Computed values

r²SCAN+U shifted to the HSE06 gap run on Cu3Mo4O12 [R-3] finished: calculated energy difference ΔE (absorption onset minus band gap) = 0.01 eV, photon energy hν at the 10 per micron onset of direct absorption = 0.97 eV, direct absorption coefficient at 589 nm = 36 per μm, ideal solar cell efficiency η (thickness L = 0.5 μm, direct absorption) = 6.3 %
r²SCAN+rVV10 shifted to the HSE06 gap run on CsMg4AsP2 [P4/mmm] finished: calculated energy difference ΔE (absorption onset minus band gap) = 0.79 eV, photon energy hν at the 10 per micron onset of direct absorption = 3.33 eV, direct absorption coefficient at 589 nm = 0.00 per μm, ideal solar cell efficiency η (thickness L = 0.5 μm, direct absorption) = 9.4 %
r²SCAN shifted to the HSE06 gap run on CsK2IrO4 [I4/mmm] finished: calculated energy difference ΔE (absorption onset minus band gap) = 1.07 eV, photon energy hν at the 10 per micron onset of direct absorption = 2.75 eV, direct absorption coefficient at 589 nm = 0.0063 per μm, ideal solar cell efficiency η (thickness L = 0.5 μm, direct absorption) = 5.0 %
r²SCAN+U+rVV10 shifted to the HSE06 gap run on PbVOBr4 [C2] finished: calculated energy difference ΔE (absorption onset minus band gap) = 0.26 eV, photon energy hν at the 10 per micron onset of direct absorption = 3.58 eV, direct absorption coefficient at 589 nm = 0.00 per μm, ideal solar cell efficiency η (thickness L = 0.5 μm, direct absorption) = 5.4 %
r²SCAN+U shifted to the HSE06 gap run on YbNi2F8 [C2] finished: calculated energy difference ΔE (absorption onset minus band gap) = 0.02 eV, photon energy hν at the 10 per micron onset of direct absorption = 2.82 eV, direct absorption coefficient at 589 nm = 1.7 per μm, ideal solar cell efficiency η (thickness L = 0.5 μm, direct absorption) = 18.8 %
r²SCAN+rVV10 shifted to the HSE06 gap run on yttrium(III) selenide [Fddd] finished: calculated energy difference ΔE (absorption onset minus band gap) = 0.74 eV, photon energy hν at the 10 per micron onset of direct absorption = 3.03 eV, direct absorption coefficient at 589 nm = 0.00 per μm, ideal solar cell efficiency η (thickness L = 0.5 μm, direct absorption) = 5.9 %
r²SCAN shifted to the HSE06 gap run on Sr6FeN5 [P63/mcm] finished: calculated energy difference ΔE (absorption onset minus band gap) = 0.00 eV, photon energy hν at the 10 per micron onset of direct absorption = 1.27 eV, direct absorption coefficient at 589 nm = 3.2 per μm, ideal solar cell efficiency η (thickness L = 0.5 μm, direct absorption) = 30.1 %
r²SCAN shifted to the HSE06 gap run on Ac2UNpO8 [P-1] finished: calculated energy difference ΔE (absorption onset minus band gap) = 0.17 eV, photon energy hν at the 10 per micron onset of direct absorption = 2.75 eV, direct absorption coefficient at 589 nm = 0.00 per μm, ideal solar cell efficiency η (thickness L = 0.5 μm, direct absorption) = 7.1 %
r²SCAN shifted to the HSE06 gap + SOC run on Na4CaU3N8 [R-3m] finished: calculated energy difference ΔE (absorption onset minus band gap) = 0.06 eV, photon energy hν at the 10 per micron onset of direct absorption = 3.05 eV, direct absorption coefficient at 589 nm = 0.00 per μm, ideal solar cell efficiency η (thickness L = 0.5 μm, direct absorption) = 16.1 %
r²SCAN shifted to the HSE06 gap run on K4BiPu3O12 [I4/mmm] finished: calculated energy difference ΔE (absorption onset minus band gap) = 0.00 eV, photon energy hν at the 10 per micron onset of direct absorption = 2.28 eV, direct absorption coefficient at 589 nm = 6.6 per μm, ideal solar cell efficiency η (thickness L = 0.5 μm, direct absorption) = 26.9 %
r²SCAN+rVV10 shifted to the HSE06 gap run on Tl3Y2PuS6 [C2/m] finished: calculated energy difference ΔE (absorption onset minus band gap) = 0.34 eV, photon energy hν at the 10 per micron onset of direct absorption = 3.71 eV, direct absorption coefficient at 589 nm = 0.00 per μm, ideal solar cell efficiency η (thickness L = 0.5 μm, direct absorption) = 6.0 %
r²SCAN shifted to the HSE06 gap run on Cr(SH)S [Pnma] finished: calculated energy difference ΔE (absorption onset minus band gap) = 0.09 eV, photon energy hν at the 10 per micron onset of direct absorption = 2.44 eV, direct absorption coefficient at 589 nm = 2.8 per μm, ideal solar cell efficiency η (thickness L = 0.5 μm, direct absorption) = 23.4 %
r²SCAN+rVV10 shifted to the HSE06 gap run on SrInSnH [P3m1] finished: calculated energy difference ΔE (absorption onset minus band gap) = 0.48 eV, photon energy hν at the 10 per micron onset of direct absorption = 1.83 eV, direct absorption coefficient at 589 nm = 26 per μm, ideal solar cell efficiency η (thickness L = 0.5 μm, direct absorption) = 16.7 %
r²SCAN+rVV10 shifted to the HSE06 gap run on Rb2FeTe2 [Ibam] finished: calculated energy difference ΔE (absorption onset minus band gap) = 0.02 eV, photon energy hν at the 10 per micron onset of direct absorption = 2.29 eV, direct absorption coefficient at 589 nm = 0.00 per μm, ideal solar cell efficiency η (thickness L = 0.5 μm, direct absorption) = 15.2 %
r²SCAN+rVV10 shifted to the HSE06 gap run on EuLu2Se4 [Pnma] finished: calculated energy difference ΔE (absorption onset minus band gap) = 0.00 eV, photon energy hν at the 10 per micron onset of direct absorption = 4.44 eV, direct absorption coefficient at 589 nm = 6.5 per μm, ideal solar cell efficiency η (thickness L = 0.5 μm, direct absorption) = 28.1 %
r²SCAN+rVV10 shifted to the HSE06 gap run on Cs3RbCu2P2 [Pm] finished: calculated energy difference ΔE (absorption onset minus band gap) = 0.32 eV, photon energy hν at the 10 per micron onset of direct absorption = 2.38 eV, direct absorption coefficient at 589 nm = 3.0 per μm, ideal solar cell efficiency η (thickness L = 0.5 μm, direct absorption) = 21.1 %